{"formula": "K2Sr2NpO6", "sg": "#12", "xc": "r2SCAN", "electron band mass [m₀]": 28.00}